tetragonal PdSe(001)/tetragonal CaHI(001) junction by r2SCAN+rVV10 with HSE06 band edges => valence-band edge of PdSe above that of CaHI 1.55 eV, conduction-band edge of PdSe above that of CaHI -1.46 eV
CaFeSn3 (space group I4mm) by r2SCAN + SOC => orbital magnetic moment of calcium with spins along c -0.002 μ_B, Ca orbital moment for magnetization along the a axis -0.002 μ_B
ordered GaSb$_{0.5}$P$_{0.5}$ (space group I$\bar{4}$2d) by r2SCAN => static dielectric constant 14.0
Fm-3m TiN(100) on Pnma YCuS2(100) by r2SCAN+rVV10 (remark: this method failed a lab check: work of separation) => interfacial work of separation 0.685 J/m2